{"compound": "monoclinic MgSb2Se4", "space_group": "No. 12", "method": "r2SCAN and r2SCAN+rVV10", "highest polar longitudinal frequency [cm-1]": 279}
{"compound": "cubic lanthanum zirconate (La2Zr2O7)", "space_group": "No. 227", "method": "r2SCAN", "highest polar longitudinal frequency [cm-1]": 654}
{"compound": "Hf7ZrO16", "space_group": "I-4m2", "method": "r2SCAN", "highest polar longitudinal frequency [cm-1]": 727}
{"compound": "triclinic sodium metaphosphate (NaPO3)", "space_group": "No. 2", "method": "r2SCAN", "highest polar longitudinal frequency [cm-1]": 1345}
{"compound": "triclinic Ag2AsPSe4", "space_group": "No. 1", "method": "r2SCAN and r2SCAN+rVV10", "highest polar longitudinal frequency [cm-1]": 380}
{"compound": "monoclinic MnCuP2O7", "space_group": "No. 5", "method": "r2SCAN+U and HSE06", "highest polar longitudinal frequency [cm-1]": 1214}
{"compound": "triclinic Na3ThP3O11", "space_group": "No. 2", "method": "r2SCAN", "highest polar longitudinal frequency [cm-1]": 1234}
{"compound": "SrCa2Te3", "space_group": "Immm", "method": "r2SCAN and r2SCAN+rVV10", "highest polar longitudinal frequency [cm-1]": 212}